compound; symmetry; case; method; remark; result
TaHfCrO6; P42nm, #102; -; r2SCAN+U; -; "r.m.s. amplitude of thermal vibration of O along the c-axis at T = 298 K 0.065 Å; root-mean-square displacement of oxygen perpendicular to the c axis at 298 K 0.074 Å"
MoWTaP3; R3, #146; -; DFT (PBEsol); -; "N(E) within ~0.2 eV of E_F 0.481 states/eV per atom; modulus of rigidity (Hill average) 139.7 GPa; VRH Young's modulus 349.9 GPa; C11 345.2 GPa; C12 134.9 GPa; C13 179.8 GPa"
NiGe3; P-1, #2; -; DFT (r2SCAN); -; average volume per atom 18.0 Å3/atom
MnCrTi3P6O24; P1, #1; -; r2SCAN+U; -; "EFG tensor eigenvalue V_zz for Mn -4.39 ×10²¹ V/m²; EFG asymmetry parameter η at the Mn site 0.07; Mn quadrupolar coupling magnitude 35.1 MHz; highest pure quadrupole resonance frequency of manganese 10.5 MHz; EFG tensor eigenvalue V_zz for Cr -6.81 ×10²¹ V/m²; EFG asymmetry parameter η at the Cr site 0.73"
TiCu2Te3; C2/m, #12; V_Ti defect, in the growth limit that most favours this defect; r2SCAN with HSE06 band edges; -; "formation energy (charge 0, Fermi level at VBM) 1.22 eV; formation energy (charge -1, Fermi level at VBM) 1.23 eV; formation energy (charge -2, Fermi level at VBM) 1.28 eV; formation energy (charge -3, Fermi level at VBM) 1.87 eV; formation energy (charge -4, Fermi level at VBM) 2.91 eV"
andalusite (Al2SiO5); -; O_i defect; hybrid DFT (HSE06); -; "(+1/+2) charge transition level above the VBM 0.28 eV; (+1/+2) charge transition level below the CBM 6.54 eV; (0/+1) charge transition level above the VBM 1.24 eV; (0/+1) charge transition level below the CBM 5.58 eV; (−1/0) charge transition level above the VBM 2.39 eV; (−1/0) charge transition level below the CBM 4.44 eV"
Co5B16; Pmma; -; DFT (r2SCAN); metallic, and in good metals electrons carry most of the heat; "Pugh's ratio B/G 1.47; longitudinal acoustic velocity 10.1 km s⁻¹; shear wave velocity 6.01 km s⁻¹; average sound velocity 6.65 km s⁻¹; characteristic Debye temperature Θ 1028 K; minimal lattice thermal conductivity (k_min) 3.3 W/m·K"
AgAu6; P4/mmm, #123; Pt_Au defect (12-fold site), substitution level 1/24; DFT (r2SCAN); -; "length of lattice vector a 4.016 Å; unit-cell parameter c 8.129 Å; ⟨d⟩ from the doped site to its 12 NNs 2.878 Å; change in average atomic volume -0.441 %"
TaMoSe4; Pmmn; no spin; r2SCAN+rVV10; -; E_form -0.83 eV per atom
Ag3Ca; R-3m, #166; -; DFT (r2SCAN); -; "Ag–Ag nearest-neighbor distance 2.80 Å; first-neighbor distance r(Ca–Ag) 3.24 Å"
Ir-for-Ti substitution at the C49-TiSi2(131)//Si(111) interface; -; 1.3×10¹⁴/cm²; DFT (r2SCAN); "another sort of site lies lower; an idealized interface; this method failed its lab check"; "ΔE vs. main interface site (Si site, Si interior) 2.14 eV; ΔE vs. main interface site (Si site, atomic layer 1 of Si) -0.42 eV; ΔE (Ti-substitutional, 1st atomic layer of C49-TiSi2, vs. main interface site) 0.00 eV; energy cost of moving the impurity from the main interface site to a substitutional Ti site in the bulk of C49-TiSi2 2.44 eV; energy cost of moving the impurity from the main interface site to a substitutional Si site in the bulk of C49-TiSi2 1.45 eV"
LaV2Ge2; I4/mmm; -; r2SCAN + SOC; -; "vanadium orbital moment m_orb for S ∥ c -0.035 μB; orbital moment of V for a-axis magnetisation -0.034 μB"
RhV; Pm-3m, #221; -; hybrid DFT (HSE06); -; net spin moment 1.03 μB per atom
BaTi5O11; P21/c; C on O's site, site 4e at 0.21 0.57 0.67; hybrid DFT (HSE06); further charges may be stable; "(0/+4) charge transition level above the VBM 3.45 eV; (0/+4) charge transition level below the CBM 0.91 eV; (−2/0) charge transition level above the VBM 3.45 eV; (−2/0) charge transition level below the CBM 0.91 eV"
K4CdBr6; R-3c; electrons; HSE06 + SOC; -; "maximum power factor divided by relaxation time at 300 K 2.6 ×10¹⁰ W/(m K² s); maximum power factor divided by relaxation time at 600 K 6.9 ×10¹⁰ W/(m K² s); maximum power factor divided by relaxation time at 900 K 11 ×10¹⁰ W/(m K² s)"
Cu2MgSiS4(010) covered by HfIr3(100); -; -; r2SCAN+rVV10; -; "d_min (film–substrate) 2.27 Å; interface dipole potential 0.424 eV"
In2TaTi3C2; P3m1, #156; -; DFT (r2SCAN); -; "shear elastic modulus 109 GPa; Young modulus 263 GPa"
TlBiS2; R-3m; S on Bi's site; r2SCAN+rVV10 with HSE06 band edges; -; "(0/+1) charge transition level above the VBM 0.15 eV; (0/+1) charge transition level below the CBM 0.68 eV; (−1/0) charge transition level above the VBM 0.21 eV; (−1/0) charge transition level below the CBM 0.63 eV"
C11H11N5O7; P-1; -; r2SCAN+rVV10; -; electron band mass 16.00 m_0
Zn6CuPt5; Cmmm, #65; -; DFT (r2SCAN); -; "hyperbolic window width 0.00 eV; mean imaginary part of the interband dielectric function from 800 to 2500 nm 22"
Ba2Rh4InSn3; P-4m2; -; DFT (r2SCAN); -; total DOS at the Fermi energy calculated with SOC 0.55 per eV per atom
La4PtSe3; Cmmm; -; r2SCAN+rVV10; -; "crystal density 7.24 g/cc; ΔE vs. competing phases 22 meV per atom; cohesion energy 5.86 eV per atom; DOS at E_F 0.59 per eV per atom"
Al2AgPd; Fm-3m, #225; -; DFT (r2SCAN); -; "unscreened plasma frequency 7.68 eV; rms Fermi velocity ⟨v_F²⟩^(1/2) 13.0 ×10⁵ m/s; ρ·λ 10.9 ×10⁻¹⁶ Ω m²"
glassy Al2O3-ZrO2 (molar ratio 60:40); -; -; r2SCAN with HSE06's shift; a learned potential made the glass; "calculated Tauc gap energy E_T 5.567 eV; n (λ = 633 nm) 1.824"
Fe4Co2PtNi3; Amm2; at 6 GPa; DFT (r2SCAN); -; "N(E) within ~0.2 eV of E_F 0.666 states/eV per atom; spin polarisation of the electronic states near the Fermi level -62.24 %; largest local spin magnetic moment μ_spin 3.028 μB"
GeSiON2; Cm, #8; -; DFT (r2SCAN); -; "EFG tensor eigenvalue V_zz for Ge 1.85 ×10²¹ V/m²; EFG asymmetry parameter η at the Ge site 0.72; Ge quadrupolar coupling magnitude 8.77 MHz; highest pure quadrupole resonance frequency of germanium 1.40 MHz; EFG tensor eigenvalue V_zz for Si 0.77 ×10²¹ V/m²; EFG asymmetry parameter η at the Si site 0.96"
Be2PbCs2Se4; C2/m, #12; -; r2SCAN+rVV10 shifted to the HSE06 gap; -; "refractive index in the long-wavelength limit 2.43; electronic part of the relative permittivity (ε_el) 5.92; 589 nm refractive index 2.64; birefringence Δn at long wavelengths 0.214; birefringence at 589 nm 0.341; energy at which direct absorption first reaches 1 per micrometre 2.39 eV"
SnK8Sb4; Fd-3m, #227; -; r2SCAN+rVV10; -; "phonon contribution to the Helmholtz free energy (T = 50 K) 17 meV per atom; phonon contribution to the Helmholtz free energy (T = 100 K) 9 meV per atom; phonon contribution to the Helmholtz free energy (T = 200 K) -21 meV per atom; phonon contribution to the Helmholtz free energy (T = 298 K) -64 meV per atom; phonon contribution to the Helmholtz free energy (T = 600 K) -238 meV per atom; phonon contribution to the Helmholtz free energy (T = 1000 K) -529 meV per atom"
Ga4Cu3Y; P4/mmm, #123; -; DFT (r2SCAN); -; "real dielectric function ε_1(633 nm) -5.6; imaginary part of the dielectric function at 633 nm 17"
GaLaOS2; Pca21, #29; -; DFT (r2SCAN); -; "EFG tensor eigenvalue V_zz for La 12.4 ×10²¹ V/m²; EFG asymmetry parameter η at the La site 0.03; La quadrupolar coupling magnitude 61.5 MHz; highest pure quadrupole resonance frequency of lanthanum 13.2 MHz; EFG tensor eigenvalue V_zz for Ga -9.31 ×10²¹ V/m²; EFG asymmetry parameter η at the Ga site 0.23"
Zn4Al; Cmmm; -; PET-OMat-S (machine-learned potential); without LO-TO splitting; ω_max(Γ) 284 cm⁻¹
MoY2LiO6; P21/c, #14; -; hybrid DFT (HSE06); -; calculated direct band gap 1.85 eV